We ran r²SCAN + spin-orbit coupling on K₂Cd₃F₈ (C2/m) and found that its hole-band spin splitting is 0.00 meV, its linear spin-splitting coefficient for holes is 0.00 eV Å, its energy separation of the spin-split conduction bands is 0.00 meV and its conduction-band spin-splitting constant α is 0.00 eV Å.
We ran GGA-PBEsol on NbFe₆Ir (P4/mmm) (remark: doubtful) and found that its magnetocrystalline anisotropy energy E_MCA (positive favors an easy axis) is -0.403 meV per atom and its magnetocrystalline anisotropy energy per unit volume (positive values favor an easy axis) is -5.273 MJ/m³.